DFT results

compound; space group; theory; mean Bader charge on lanthanum atoms [e]; mean Bader charge on germanium atoms [e]; mean Bader charge on silicon atoms [e]
La3Ge3Si2; Cmcm; r2SCAN meta-GGA; 1.41; -0.91; -0.74